Simulation summary

Within DFT (r2SCAN), BaAg6O4 (space group #52) is found to have an elastic constant (C11) of 70.5 GPa, an elastic constant (C12) of 47.9 GPa, an elastic constant (C13) of 53.7 GPa, an elastic constant (C22) of 79.3 GPa, an elastic constant (C23) of 50.6 GPa and an elastic constant (C33) of 79.4 GPa.